Calculated properties

| Compound | System | Functional | Remark | Mixing enthalpy ΔH_mix with respect to BN and BP in the same 2D structure [meV/atom] |
|---|---|---|---|---|
| B₂PN | freestanding sheet | MACE-MPA-0+D3(BJ) (machine-learned potential) | doubtful: the cell and its end members may not have kept one structure | 426.9 |